Simulation summary

| Formula | Symmetry | Theory | Result |
|---|---|---|---|
| rock-salt InP | Fm-3m | MACE-MPA-0 (machine-learned potential) | unit cell volume 168.8 Å³; number of formula units Z 4; volume per atom 21.10 Å³ |
| B1 hafnium nitride | - | DFT-LDA | volume of the unit cell 89.20 Å³; number of formula units Z 4; volume per atom 11.15 Å³ |
| Zr8TaN9 | I4/mmm | r2SCAN meta-GGA | volume of the unit cell (36 atoms) 427.3 Å³ |
| sodium hexafluorophosphate (NaPF6) | Fm-3m, #225 | r²SCAN0 | cell volume (Z = 4) 459.8 Å³ |
| Au4As4Se3S | P1 | r²SCAN+D3(BJ) | cell volume V (12 atoms) 275.2 Å³; volume per atom 22.93 Å³ |
| AuCoO2 | R-3m, #166 | MACE-MPA-0 (machine-learned potential) | cell volume V (hexagonal axes, Z = 3) 140.9 Å³ |
| Sb3GaN4 | P3m1, #156 | GGA-PBEsol | unit cell volume 144.1 Å³; number of formula units Z 1 |
| copper germanium telluride (Cu2GeTe3) | Imm2, #44 | DFT-LDA | volume of the unit cell 307.2 Å³; number of atoms in the cell 12 |
| Sc2AuAl | P4/mmm | PET-OMat-S (machine-learned potential) | cell volume V (4 atoms) 78.97 Å³ |
| SrGa6Al6O19 | P6_3mc, #186 | r2SCAN meta-GGA | unit-cell volume (Z = 2) 628.5 Å³ |
| RbCaTiBr6 | C2/c, #15 | r²SCAN+U+rVV10 | cell volume V 1276 Å³; number of atoms in the cell 36; volume per atom 35.45 Å³ |
| In4BSb5 | Imm2, #44 | r2SCAN meta-GGA | unit cell volume (Z = 2) 624.7 Å³ |
| V3Mo | Cmcm, #63 | r²SCAN+D3(BJ) | unit cell volume 216.7 Å³; number of formula units Z 4 |
| LuAgZn2 | Fm-3m, #225 | r2SCAN meta-GGA | unit cell volume 278.8 Å³; number of atoms in the cell 16 |
| MnFe3N4 | Pc, #7 | GGA-PBEsol | volume of the conventional unit cell (Z = 2) 145.6 Å³; volume per atom 9.100 Å³ |
| VAlB4 | Immm, #71 | r2SCAN meta-GGA | conventional cell volume 97.68 Å³; number of atoms in the cell 12; volume per atom 8.140 Å³ |
| Tb3Pd3Ga8 | Cmcm, #63 | r2SCAN meta-GGA | unit cell volume 1022 Å³; number of formula units Z 4; volume per atom 18.25 Å³ |
| Ba4P2IBr | P2/m | r2SCAN meta-GGA | unit cell volume (8 atoms) 314.7 Å³ |
| A15 vanadium-gallium | - | GGA-PBEsol | unit cell volume 105.2 Å³; number of atoms in the cell 8 |
| Zr3S2Se4 | P3m1 | r²SCAN+D3(BJ) | conventional cell volume (9 atoms) 221.2 Å³ |
| TaNb3As2Bi2 | Pmm2, #25 | GGA-PBEsol | unit cell volume 158.4 Å³; number of formula units Z 1; volume per atom 19.81 Å³ |
| GeC5Si2 | Cm | GFN1-xTB (tight binding) | volume of the unit cell 158.3 Å³; number of formula units Z 2 |
| MgRhCuZn | Pmmm, #47 | mBEEF | conventional cell volume (Z = 1) 54.63 Å³ |
| NbSi3C4 | P3m1, #156 | optB88-vdW | volume of the unit cell 91.73 Å³; number of atoms in the cell 8 |
| SrCo9Ge4 | I4/mcm, #140 | GGA-PBE | unit cell volume (Z = 4) 745.9 Å³ |
| ZrTaCo2 | P2_1/m, #11 | r2SCAN meta-GGA | unit cell volume 121.7 Å³; number of formula units Z 2 |
| Li2IrBr2Cl4 | P-1, #2 | rev-vdW-DF2 | unit-cell volume 195.1 Å³; number of formula units Z 1 |
| MoNiGa | Imma, #74 | r2SCAN meta-GGA | unit-cell volume 155.3 Å³; number of formula units Z 4; volume per atom 12.94 Å³ |
| Nb2O5 | C2/m | r²SCAN+SOC | cell volume V (Z = 2) 243.2 Å³ |
| Sc2Mn3Cd4 | Fmmm, #69 | r²SCAN+rVV10 | cell volume 688.3 Å³; number of formula units Z 4; volume per atom 19.12 Å³ |
| Ruddlesden-Popper barium orthostannate | I4/mmm, #139 | PET-OMat-S (machine-learned potential) | unit cell volume (Z = 2) 239.6 Å³ |
| RuNiBi2 | P-3m1 | GGA-PBE | unit cell volume 82.41 Å³; number of atoms in the cell 4 |